## LaMoO3 (Pnma), transition: Néel
HSE06 fit to orders results
Néel temperature in the mean-field approximation from a fit to HSE06 energies of magnetic configurations: 557 K
paramagnetic Curie temperature θp by energy-mapping analysis with HSE06: -580 K
magnon bandwidth W from a fit to HSE06 energies of magnetic configurations: 96 meV
spin-wave velocity (HSE06, total-energy mapping): 36.7 km s⁻¹